{"formula": "SiN2S2O8F6", "sg": "C2/m", "xc": "rev-vdW-DF2", "cell volume per atom [Å3/atom]": 13.5}